First-principles data

TM run on CsFe2SbP (space group Cmcm, #63) finished: total magnetic moment per atom = 0.30 μ_B/atom
DFT-HSE06 run on C9H16N3O5P (space group P-1, #2) finished: theoretical electronic band gap = 4.33 eV
r2SCAN+U run on Ra2MnGe2O7 (space group P-42_1m, #113) finished: theoretical electronic band gap = 2.37 eV
r2SCAN+rVV10 run on Sr2Co3 (space group P-3m1, #164) finished: rigidity modulus = 15.6 GPa, elastic modulus (E) = 41.5 GPa, Poisson ratio (ν) = 0.33, calculated density = 4.59 g/cc, bulk modulus = 37.0 GPa, universal anisotropy factor AU = 5.8
r2SCAN+rVV10 with HSE06 band edges run on tetragonal BaSe3(101)/monoclinic Bi2O3(10-1) heterostructure finished: hole barrier from the film into the substrate = 0.71 eV
DFT-HSE06 run on ordered ZnSe0.875S0.125(110) surface (space group F-43m, #216), terminated by Zn4Se3S over Zn4Se4, from the bulk band edges finished: surface electron affinity χ = 3.83 eV
r2SCAN+rVV10 run on Sc3AlTe6 (space group Cmc21) finished: 3d-projected electron count per Sc site in the occupied bands = 1.7, centre of gravity of the occupied Sc 3d states with respect to the top of the valence band = -2.10 eV, 3p-projected electron count per Al site in the occupied bands = 1.9, 5s-projected electron count per Te site in the occupied bands = 1.7, centre of gravity of the occupied Te 5s states with respect to the top of the valence band = -11.00 eV, 5p-projected electron count per Te site in the occupied bands = 4.6
DFT-HSE06 run on monoclinic HfO2, La on the Hf site complexed with W on the Hf site (remark: some electrons of La_Hf–W_Hf(-4) may be the host's own) finished: (-2/-4) charge transition level above the VBM = 5.54 eV, (-2/-4) charge transition level below the CBM = 0.14 eV
DFT-HSE06 run on Cs2CoS2F (space group P-3m1, #164) finished: theoretical maximum bandgap in the neighbourhood of the Fermi energy = 2.126 eV, theoretical energy gap between occupied and unoccupied states = 2.126 eV
DFT-PBEsol run on Y3AgAl5 (space group P-62m, #189) finished: N(E) within ~0.2 eV of EF = 0.374 states/eV per atom, Hill-averaged shear modulus GH = 57.58 GPa, VRH Young's modulus = 140.5 GPa, c11 = 145.5 GPa, c12 = 47.31 GPa, c13 = 57.33 GPa
N12 run on Ag2InSe2S (space group Cc, #9), Ga on the In site, 1/6 substitution finished: N(E) within ~0.4 eV of EF = 0.557 states/eV per atom
DFT-PBEsol run on HfN (space group P63/mmc), neutral N vacancy, 36-atom cell finished: N(E) within ~0.4 eV of EF = 0.261 states/eV per atom
r2SCAN+U run on Li4CoMn3O8 (space group C2/m, #12) finished: electron effective mass along b = 1.3 m_e, electron effective mass me* at 14° from c = 1.6 m_e, electron effective mass at 14° from the normal to the bc plane = 1.7 m_e
r2SCAN+rVV10 run on C9H20N4 (space group Cmc21) finished: c-axis hole effective mass = 22 m_e
DFT-r2SCAN run on Cr2UO6 (space group P-31m) finished: total magnetic moment per atom = 0.00 μ_B/atom
DFT-PBEsol run on ordered CaSn0.5Ge0.5Se2 (space group P2/m, #10), Li on the Ge site, 1/4 substitution finished: theoretical maximum bandgap in the neighbourhood of the Fermi energy = 1.125 eV, theoretical energy gap between occupied and unoccupied states = 0.000 eV
MS2 run on GaAl5PAs5 (space group P3m1, #156) finished: formation energy = -0.57 eV atom⁻¹
DFT-r2SCAN run on LaCoGe (space group P4/nmm) finished: rms atomic displacement of lanthanum per Cartesian direction at 0 K = 0.036 Å, rms atomic displacement of cobalt per Cartesian direction at 0 K = 0.044 Å, rms atomic displacement of germanium per Cartesian direction at 0 K = 0.041 Å
DFT-HSE06 run on Ta2VSe6 (space group C2/m, #12) finished: theoretical smallest direct band-gap energy Eg,dir = 0.40 eV
r2SCAN+U run on Cs2UBr6 (space group Fm-3m) finished: 5p-projected electron count per Cs site in the occupied bands = 6.0, centre of gravity of the occupied Cs 5p states with respect to the top of the valence band = -7.40 eV, 6d-projected electron count per U site in the occupied bands = 2.3, 5f-projected electron count per U site in the occupied bands = 2.8, centre of gravity of the occupied U 5f states with respect to the top of the valence band = -0.67 eV, 4p-projected electron count per Br site in the occupied bands = 5.4
r2SCAN+D3(BJ)-ATM run on ordered In0.25Al0.75P (space group Pmm2, #25) finished: theoretical electronic band gap = 1.80 eV
DFT-r2SCAN run on Ta5CoSi2 (space group I4/mcm) finished: formation energy = -0.41 eV atom⁻¹
DFT-r2SCAN run on Lu2BiSbO6 (space group R3, #146) finished: volume = 16.7 Å³/atom
DFT-r2SCAN run on Ni2CuSn (space group Fm-3m), (111) surface, ending in half a plane of Cu over Ni finished: work function Φ = 4.41 eV